Calculated properties

Fe₂CoNi (P3m1, no. 156); LAK (remark: another spin order may be lower); total magnetic moment: 8.14 μB/formula unit
CaEuZr₂O₆ (Pmc2₁, no. 26); r2SCAN meta-GGA; net moment per formula unit: 0.00 μB
Mn₂S₃ (R3̄c, no. 167); HSEsol; net magnetic moment: 0.00 μB/formula unit
CuMn3O7 (P-1); r2SCAN+U; total magnetic moment per formula unit: 8.00 μB
Zn₂Ni₂O₃(O₂) (P6₃/mmc, no. 194); r2SCAN+U; net magnetic moment: 0.00 μB per formula unit
LiFeF₄ (Cmmm, no. 65); r2SCAN meta-GGA; total magnetic moment per formula unit: 0.00 μB
CsMg₄B₃N₆ (Immm, no. 71); r2SCAN meta-GGA; total magnetic moment per formula unit: 0.00 μB
Mg₂PCl (I4̄2d, no. 122); r2SCAN meta-GGA; net magnetic moment: 0.00 μB per formula unit
ZnCo₂F₆ (P4₂/mnm, no. 136); r2SCAN+U; net moment: 0.00 μB/formula unit
NiVO₃ (C2/m, no. 12); r2SCAN meta-GGA; total spin moment per formula unit: 0.00 μB
ZrAu2 (I4/mmm); BEEF-vdW; net moment: 0.21 μB/formula unit
Co₈Pt (I4/mmm, no. 139); HSE06 hybrid DFT (remark: doubtful: the cells may differ in a second way, such as a distortion that only some of them made, so their differences needn't come from the stated change); net moment: 16.48 μB/formula unit